Calculations on the neutral point defect H<sub>i</sub> in tetragonal AlZnY<sub>2</sub> in P4/mmm (vs. pure elements, 32 atoms/cell) with vdW-DF2 (remark: doubtful: it includes the strain energy of another functional's geometry) yield an E<sub>form</sub> of -0.19 eV.

With r2SCAN+U and HSE06, we obtain for CaMn(CO3)2 in R-3 an electronic dielectric constant of 2.78, a lattice contribution to the permittivity ε<sub>latt</sub> of 5.88, a refraction index of 1.67, a n<sub>max</sub> − n<sub>min</sub> of 0.189, a below-gap reflectance of 0.062 and an α<sub>e</sub> of 9.98 Å³ per formula unit. Experimentally, it has a refractive index of 1.536 (single crystal, at 589 nm, along c) and a size of the birefringence of 0.19 (kutnahorite, at 589 nm).

With r²SCAN, we obtain for tetragonal CdCuAgSiSe<sub>4</sub> in I-4 (300 K) a lattice thermal conductivity along the a axis within a single 100 nm grain of 0.84 W m⁻¹ K⁻¹, a κ<sub>L</sub> ∥ b (within one 100 nm grain) of 0.84 W m⁻¹ K⁻¹ and an intragrain lattice thermal conductivity along c for a grain size of 100 nm of 0.60 W m⁻¹ K⁻¹.

Calculations on Ba2FeNbO6 in Fm-3m with LDA yield a maximum local spin moment of 3.752 μ_B.

With r²SCAN, we obtain for orthorhombic Ga<sub>4</sub>CuPtY<sub>2</sub> in Amm2 an absorptive part of the interband relative permittivity at 0.5 eV of 35, an absorptive part of the interband relative permittivity at 0.75 eV of 26, an absorptive part of the interband relative permittivity at 1 eV of 27, an absorptive part of the interband relative permittivity at 1.25 eV of 34, an absorptive part of the interband relative permittivity at 1.5 eV of 27 and an absorptive part of the interband relative permittivity at 2 eV of 23.

Calculations on trigonal Nb<sub>2</sub>Ti<sub>2</sub>La<sub>2</sub>Ba<sub>3</sub>O<sub>15</sub> in P-3m1 with r²SCAN yield an average Bader volume per Ba atom of 21.1 Å3, an average Bader volume per La atom of 18.3 Å3, an average Bader volume per Ti atom of 6.8 Å3, an average Bader volume per Nb atom of 8.9 Å3 and an average Bader volume per O atom of 12.7 Å3.

With GGA-PBEsol, we obtain for rhombohedral ScGa<sub>3</sub>O<sub>6</sub> in R-3 (remark: without LO-TO splitting) a highest-frequency Γ mode without LO–TO splitting of 720 cm⁻¹.

Calculations on Cr3Rh4Ir in I4/mmm with r²SCAN yield an average Bader volume per Cr atom of 10.1 Å3, an average Bader volume per Rh atom of 15.5 Å3 and an average Bader volume per Ir atom of 16.5 Å3.

Calculations on rhombohedral Ga<sub>3</sub>ZnFe<sub>4</sub> in R-3m with r²SCAN yield a density of states N(E) averaged over approximately E<sub>F</sub> ± 0.2 eV of 0.664 states/eV per atom, a spin polarization P close to the Fermi level of -62.62 % and a maximum local spin moment of 2.644 μ_B.

Calculations on triclinic C<sub>2</sub>H<sub>8</sub>Br<sub>3</sub>CuNO in P-1 with r2SCAN+rVV10 yield a density-of-states mass of conduction electrons of 13 m_0, an effective density of states in the conduction band at room temperature of 1.2e+21 cm^-3, an energy separation to the next conduction band of the same spin of 0.02 eV, an effective mass of holes of 20 m_0, a density of states effective mass of holes of 12 m_0 and an effective DOS N<sub>v</sub> (T = 300 K) of 1.1e+21 cm^-3.

With isotropic Eliashberg theory in r2SCAN, we obtain for B19 MoRh in Pmma (spin-orbit: if heavy) a r2SCAN superconducting transition temperature from isotropic Eliashberg theory including any spin-orbit correction of 3.6 K.

With r2SCAN+rVV10, we obtain for a-AsSbTeSe (atomic ratio As:Sb:Te:Se = 10:24:58:8) (remark: a learned potential made the glass; this method failed its lab check; its conductivities tend to be low) a thermal conductivity at room temperature from Allen-Feldman theory of 0.147 W m⁻¹ K⁻¹ and a thermal diffusivity κ/(ρc) at room temperature of 0.124 mm²/s.